Simulation summary

When Ge2 Si1 Sn1 (P3m1) (+2% equibiaxial strain in (0001)) is calculated with PBEsol, the mean atomic volume is 25.5 Å3/atom. When α-FeSi2 in contact with AlGaN2(10-10) is calculated with r²SCAN with HSE06 band edges (remark: this method failed its lab check), the Schottky barrier height for electrons is 1.72 eV and the Schottky barrier height for holes is 2.46 eV. We ran r2SCAN on Ca1 Fe1 La3 (Pm-3m) and found that its volume dependence of the magnetic moment, ∂ln m/∂ln V is 2.59 and its bulk modulus is 24.4 GPa. When Bi1 Sb1 Zr2 (R3m) (uniaxial strain ε = -1.5% along [0001]) is calculated with r2SCAN, the frequency of the lowest Γ-point optical mode (negative values denote imaginary frequencies) is 106.6 cm⁻¹. We ran strained cells' levels (r²SCAN, without spin-orbit coupling) on B2AsP (I-42d) and found that its deformation potential constant E1 for electrons is 5.4 eV. We ran r²SCAN+U+rVV10 on cesium chromium trichloride (C2/c) and found that its critical temperature for antiferromagnetic order is 22 K, its T_ord (mean field) is 181 K, its Weiss temperature is -188 K, its energy width of the spin-wave spectrum is 23 meV, its spin-wave velocity along the fastest direction is 11 km/s and its minimum spin-wave velocity is 1.2 km/s. In the lab, CsCrCl3 (phase not stated) shows a Néel temperature of 16 K (neutron diffraction). We ran r²SCAN+rVV10 with HSE06 band edges on S on N's site in C9H7AgN2 (P21) (site 2a at 0.02 0.51 0.29, in equilibrium with the phases into which the crystal would decompose) and found that its defect formation energy at mid-gap is 2.25 eV. We ran r2SCAN on ScPtCu (Cmcm) and found that its DOS at EF is 0.43 per eV per atom. We ran r²SCAN+rVV10 on Fr2CaBr2Cl2 (I4/mmm) and found that its energy above hull (E_hull) is 0.0 meV/atom, its mass density is 4.50 g/cm^3 and its formation enthalpy with spin-orbit coupling is -2.379 eV atom⁻¹. We ran HSE06 on SrO (Pm-3m) (at 10 GPa) (remark: doubtful) and found that its hole effective mass mh* harmonically averaged over directions is 0.694 m_e. When RaSbO2I (Cmcm) is calculated with r²SCAN+rVV10, the electron effective mass for density of states calculations is 1.1 m_e, the electron effective density of states (Nc) at 300 K is 3e+19 per cm³, the energy distance from the lowest conduction band to the next is 0.88 eV, the effective mass of holes is 2.9 m_e, the m*_DOS,h is 4.7 m_e and the valence-band effective DOS at 300 K is 2.6e+20 per cm³. When Al1 In1 Ni6 (P4/mmm) is calculated with r2SCAN, the L* value is 85, the CIELAB a* is -3 and the metric chroma C*ab is 8. When tricadmium silicate (P4/nmm) is calculated with r2SCAN, the energy above hull (E_hull) is 1 meV/atom, the cohesive energy is 4.34 eV atom⁻¹ and the mass density is 6.35 g/cm^3. We ran r²SCAN+rVV10 on amorphous Sc0.46Al0.33La0.21O1.5 (remark: a learned potential made the glass) and found that its average BEC of Al is 2.77 e, its average BEC of La is 4.10 e, its average BEC of O is -2.29 e and its average BEC of Sc is 3.61 e. When Ca3 Ir2 Mn2 O12 (P1) is calculated with HSE06, the maximum magnitude of the atomic-sphere moment μ(Mn) is 2.93 μB, the maximum magnitude of the atomic-sphere moment μ(Ir) is 0.89 μB and the maximum magnitude of the atomic-sphere moment μ(O) is 0.28 μB. When Hg1 S5 Zn4 (R3m) is calculated with r2SCAN, the frequency of the lowest Γ-point optical mode (negative values denote imaginary frequencies) is 25.77 cm⁻¹ and the phonon thermal conductivity perpendicular to the c-axis at 300 K is 4.023 W/m·K.